Calculated properties

According to DFT-PBEsol, rhombohedral ordered SnS1.75Te0.25 in R3m, no. 160 has a unit cell volume (hexagonal axes) of 875.6 Å³ and a number of atoms in the cell of 36.